Sc$_3$Rh$_5$ [Cmmm, orthorhombic]; r2SCAN; plasma frequency ω$_p$ 4.20 eV; v$_F$,rms 3.75 ×10⁵ m/s; λ × ρ$_0$ 11.7 ×10⁻¹⁶ Ω m²; lowest plasma frequency ω$_p$ 3.67 eV; largest principal plasma frequency 4.76 eV; ρ$_{0λ}$ along the best axis 9.19 ×10⁻¹⁶ Ω m²
Mg$_3$Pd$_2$Al$_9$ [Immm, orthorhombic]; r2SCAN; plasma frequency ω$_p$ 5.23 eV; v$_F$,rms 8.09 ×10⁵ m/s; λ × ρ$_0$ 15.2 ×10⁻¹⁶ Ω m²; lowest plasma frequency ω$_p$ 4.60 eV; largest principal plasma frequency 5.56 eV; ρ$_{0λ}$ along the best axis 13.8 ×10⁻¹⁶ Ω m²
NpAm4O10 [I4/mmm]; r2SCAN; plasma frequency ω$_p$ 1.57 eV; v$_F$,rms 1.46 ×10⁵ m/s; λ × ρ$_0$ 30.8 ×10⁻¹⁶ Ω m²; lowest plasma frequency ω$_p$ 0.87 eV; largest principal plasma frequency 1.83 eV; ρ$_{0λ}$ along the best axis 23.5 ×10⁻¹⁶ Ω m²
Cr$_4$RuIr$_3$ [I4/mmm, tetragonal]; r2SCAN; plasma frequency ω$_p$ 4.96 eV; v$_F$,rms 3.17 ×10⁵ m/s; λ × ρ$_0$ 7.22 ×10⁻¹⁶ Ω m²; lowest plasma frequency ω$_p$ 4.47 eV; largest principal plasma frequency 5.18 eV; ρ$_{0λ}$ along the best axis 6.76 ×10⁻¹⁶ Ω m²
RhPd$_3$As$_2$ [Ibam, orthorhombic]; r2SCAN; plasma frequency ω$_p$ 3.80 eV; v$_F$,rms 4.74 ×10⁵ m/s; λ × ρ$_0$ 17.6 ×10⁻¹⁶ Ω m²; lowest plasma frequency ω$_p$ 2.75 eV; largest principal plasma frequency 4.35 eV; ρ$_{0λ}$ along the best axis 14.1 ×10⁻¹⁶ Ω m²
MnRu$_3$Ir$_{12}$ [P4/mmm, tetragonal]; r2SCAN; plasma frequency ω$_p$ 6.13 eV; v$_F$,rms 4.76 ×10⁵ m/s; λ × ρ$_0$ 6.81 ×10⁻¹⁶ Ω m²; lowest plasma frequency ω$_p$ 4.45 eV; largest principal plasma frequency 6.82 eV; ρ$_{0λ}$ along the best axis 5.65 ×10⁻¹⁶ Ω m²
La$_2$NiPdCu [P2$_1$/m, monoclinic]; r2SCAN; plasma frequency ω$_p$ 3.01 eV; v$_F$,rms 3.36 ×10⁵ m/s; λ × ρ$_0$ 19.4 ×10⁻¹⁶ Ω m²; lowest plasma frequency ω$_p$ 2.59 eV; largest principal plasma frequency 3.51 eV; ρ$_{0λ}$ along the best axis 15.1 ×10⁻¹⁶ Ω m²
TaV3Ru4 [R-3m]; r2SCAN; plasma frequency ω$_p$ 4.02 eV; v$_F$,rms 3.29 ×10⁵ m/s; λ × ρ$_0$ 11.5 ×10⁻¹⁶ Ω m²; lowest plasma frequency ω$_p$ 3.34 eV; largest principal plasma frequency 4.32 eV; ρ$_{0λ}$ along the best axis 9.86 ×10⁻¹⁶ Ω m²
La$_2$Pd$_4$Sn$_3$Ge [P$\bar{4}$m2, tetragonal]; r2SCAN; plasma frequency ω$_p$ 4.42 eV; v$_F$,rms 5.47 ×10⁵ m/s; λ × ρ$_0$ 14.7 ×10⁻¹⁶ Ω m²; lowest plasma frequency ω$_p$ 2.85 eV; largest principal plasma frequency 5.02 eV; ρ$_{0λ}$ along the best axis 11.6 ×10⁻¹⁶ Ω m²
SrMgSn$_6$ [Amm2, orthorhombic]; r2SCAN; plasma frequency ω$_p$ 3.87 eV; v$_F$,rms 6.22 ×10⁵ m/s; λ × ρ$_0$ 22.5 ×10⁻¹⁶ Ω m²; lowest plasma frequency ω$_p$ 3.46 eV; largest principal plasma frequency 4.21 eV; ρ$_{0λ}$ along the best axis 19.8 ×10⁻¹⁶ Ω m²
Sr$_4$Pt [Cmce, orthorhombic]; r2SCAN+rVV10; plasma frequency ω$_p$ 2.01 eV; v$_F$,rms 3.37 ×10⁵ m/s; λ × ρ$_0$ 43.5 ×10⁻¹⁶ Ω m²; lowest plasma frequency ω$_p$ 1.80 eV; largest principal plasma frequency 2.29 eV; ρ$_{0λ}$ along the best axis 33.5 ×10⁻¹⁶ Ω m²
Sc$_3$HfBi$_4$ [Cmmm, orthorhombic]; r2SCAN+rVV10; plasma frequency ω$_p$ 3.52 eV; v$_F$,rms 6.17 ×10⁵ m/s; λ × ρ$_0$ 24.9 ×10⁻¹⁶ Ω m²; lowest plasma frequency ω$_p$ 3.45 eV; largest principal plasma frequency 3.60 eV; ρ$_{0λ}$ along the best axis 23.9 ×10⁻¹⁶ Ω m²
Rb2U3Po6 [C2/m]; r2SCAN+rVV10; plasma frequency ω$_p$ 1.58 eV; v$_F$,rms 3.08 ×10⁵ m/s; λ × ρ$_0$ 65.4 ×10⁻¹⁶ Ω m²; lowest plasma frequency ω$_p$ 0.07 eV; largest principal plasma frequency 2.09 eV; ρ$_{0λ}$ along the best axis 39.6 ×10⁻¹⁶ Ω m²
MgFeGa$_4$ [Pmma, orthorhombic]; r2SCAN; plasma frequency ω$_p$ 3.03 eV; v$_F$,rms 4.84 ×10⁵ m/s; λ × ρ$_0$ 28.2 ×10⁻¹⁶ Ω m²; lowest plasma frequency ω$_p$ 2.12 eV; largest principal plasma frequency 3.97 eV; ρ$_{0λ}$ along the best axis 16.5 ×10⁻¹⁶ Ω m²
Y$_4$Ga$_2$N [I4/mmm, tetragonal]; r2SCAN; plasma frequency ω$_p$ 2.22 eV; v$_F$,rms 3.20 ×10⁵ m/s; λ × ρ$_0$ 33.0 ×10⁻¹⁶ Ω m²; lowest plasma frequency ω$_p$ 1.96 eV; largest principal plasma frequency 2.34 eV; ρ$_{0λ}$ along the best axis 29.2 ×10⁻¹⁶ Ω m²
SrNiSn$_3$ [Pmn2$_1$, orthorhombic]; r2SCAN; plasma frequency ω$_p$ 2.97 eV; v$_F$,rms 4.87 ×10⁵ m/s; λ × ρ$_0$ 29.5 ×10⁻¹⁶ Ω m²; lowest plasma frequency ω$_p$ 2.55 eV; largest principal plasma frequency 3.42 eV; ρ$_{0λ}$ along the best axis 22.8 ×10⁻¹⁶ Ω m²
Zr3TiMn8 [P3m1]; r2SCAN; plasma frequency ω$_p$ 1.70 eV; v$_F$,rms 1.89 ×10⁵ m/s; λ × ρ$_0$ 34.8 ×10⁻¹⁶ Ω m²; lowest plasma frequency ω$_p$ 1.54 eV; largest principal plasma frequency 1.98 eV; ρ$_{0λ}$ along the best axis 26.6 ×10⁻¹⁶ Ω m²
TaRuIrGa [I-4m2]; r2SCAN; plasma frequency ω$_p$ 4.90 eV; v$_F$,rms 7.39 ×10⁵ m/s; λ × ρ$_0$ 15.3 ×10⁻¹⁶ Ω m²; lowest plasma frequency ω$_p$ 1.99 eV; largest principal plasma frequency 8.00 eV; ρ$_{0λ}$ along the best axis 5.77 ×10⁻¹⁶ Ω m²
Mg3Pt4In [I4/mmm]; r2SCAN; plasma frequency ω$_p$ 6.67 eV; v$_F$,rms 11.9 ×10⁵ m/s; λ × ρ$_0$ 13.6 ×10⁻¹⁶ Ω m²; lowest plasma frequency ω$_p$ 5.87 eV; largest principal plasma frequency 8.04 eV; ρ$_{0λ}$ along the best axis 9.38 ×10⁻¹⁶ Ω m²
Ti4SiC2 [Cmcm]; r2SCAN; plasma frequency ω$_p$ 3.29 eV; v$_F$,rms 3.49 ×10⁵ m/s; λ × ρ$_0$ 16.4 ×10⁻¹⁶ Ω m²; lowest plasma frequency ω$_p$ 2.66 eV; largest principal plasma frequency 4.25 eV; ρ$_{0λ}$ along the best axis 9.92 ×10⁻¹⁶ Ω m²
La$_3$YMg [C2/m, monoclinic]; r2SCAN; plasma frequency ω$_p$ 2.10 eV; v$_F$,rms 2.62 ×10⁵ m/s; λ × ρ$_0$ 31.3 ×10⁻¹⁶ Ω m²; lowest plasma frequency ω$_p$ 1.73 eV; largest principal plasma frequency 2.58 eV; ρ$_{0λ}$ along the best axis 22.9 ×10⁻¹⁶ Ω m²
Nb$_6$WAl [Amm2, orthorhombic]; r2SCAN; plasma frequency ω$_p$ 4.02 eV; v$_F$,rms 3.80 ×10⁵ m/s; λ × ρ$_0$ 12.8 ×10⁻¹⁶ Ω m²; lowest plasma frequency ω$_p$ 3.25 eV; largest principal plasma frequency 4.94 eV; ρ$_{0λ}$ along the best axis 8.81 ×10⁻¹⁶ Ω m²
Na$_4$Pd$_3$RhO$_8$ [C2/m, monoclinic]; r2SCAN; plasma frequency ω$_p$ 0.24 eV; v$_F$,rms 0.60 ×10⁵ m/s; λ × ρ$_0$ 572 ×10⁻¹⁶ Ω m²; lowest plasma frequency ω$_p$ 0.13 eV; largest principal plasma frequency 0.28 eV; ρ$_{0λ}$ along the best axis 421 ×10⁻¹⁶ Ω m²
Ti2Fe2RhIrGa2 [P-4m2]; r2SCAN; plasma frequency ω$_p$ 0.38 eV; v$_F$,rms 2.04 ×10⁵ m/s; λ × ρ$_0$ 803 ×10⁻¹⁶ Ω m²; lowest plasma frequency ω$_p$ 0.37 eV; largest principal plasma frequency 0.38 eV; ρ$_{0λ}$ along the best axis 772 ×10⁻¹⁶ Ω m²
Ba3Ir4In4 [I-43m]; r2SCAN; plasma frequency ω$_p$ 2.59 eV; v$_F$,rms 2.68 ×10⁵ m/s; λ × ρ$_0$ 22.1 ×10⁻¹⁶ Ω m²
LaNiPN [P4/nmm, tetragonal]; r2SCAN; plasma frequency ω$_p$ 3.51 eV; v$_F$,rms 4.48 ×10⁵ m/s; λ × ρ$_0$ 18.7 ×10⁻¹⁶ Ω m²; lowest plasma frequency ω$_p$ 2.49 eV; largest principal plasma frequency 3.92 eV; ρ$_{0λ}$ along the best axis 15.6 ×10⁻¹⁶ Ω m²
Pd$_3$AgB [Amm2, orthorhombic]; r2SCAN; plasma frequency ω$_p$ 5.76 eV; v$_F$,rms 7.64 ×10⁵ m/s; λ × ρ$_0$ 11.8 ×10⁻¹⁶ Ω m²; lowest plasma frequency ω$_p$ 5.40 eV; largest principal plasma frequency 5.97 eV; ρ$_{0λ}$ along the best axis 10.6 ×10⁻¹⁶ Ω m²
TiTa$_3$Fe$_4$ [P4/mmm, tetragonal]; r2SCAN; plasma frequency ω$_p$ 4.40 eV; v$_F$,rms 4.35 ×10⁵ m/s; λ × ρ$_0$ 11.7 ×10⁻¹⁶ Ω m²; lowest plasma frequency ω$_p$ 3.56 eV; largest principal plasma frequency 4.77 eV; ρ$_{0λ}$ along the best axis 9.93 ×10⁻¹⁶ Ω m²
BaSr$_2$Mg$_2$ [P4/mbm, tetragonal]; r2SCAN; plasma frequency ω$_p$ 3.01 eV; v$_F$,rms 4.23 ×10⁵ m/s; λ × ρ$_0$ 24.5 ×10⁻¹⁶ Ω m²; lowest plasma frequency ω$_p$ 2.76 eV; largest principal plasma frequency 3.44 eV; ρ$_{0λ}$ along the best axis 20.6 ×10⁻¹⁶ Ω m²
Sc$_4$PtCu$_2$Al [R$\bar{3}$m, rhombohedral]; r2SCAN; plasma frequency ω$_p$ 3.84 eV; v$_F$,rms 3.74 ×10⁵ m/s; λ × ρ$_0$ 13.4 ×10⁻¹⁶ Ω m²; lowest plasma frequency ω$_p$ 3.20 eV; largest principal plasma frequency 4.13 eV; ρ$_{0λ}$ along the best axis 11.9 ×10⁻¹⁶ Ω m²
SrCaAu2P2 [P-3m1]; r2SCAN; plasma frequency ω$_p$ 1.13 eV; v$_F$,rms 5.75 ×10⁵ m/s; λ × ρ$_0$ 269 ×10⁻¹⁶ Ω m²; lowest plasma frequency ω$_p$ 0.34 eV; largest principal plasma frequency 1.36 eV; ρ$_{0λ}$ along the best axis 193 ×10⁻¹⁶ Ω m²
Ca2YHfBi4 [P2/m]; r2SCAN+rVV10; plasma frequency ω$_p$ 2.83 eV; v$_F$,rms 5.83 ×10⁵ m/s; λ × ρ$_0$ 38.4 ×10⁻¹⁶ Ω m²; lowest plasma frequency ω$_p$ 2.23 eV; largest principal plasma frequency 3.10 eV; ρ$_{0λ}$ along the best axis 30.7 ×10⁻¹⁶ Ω m²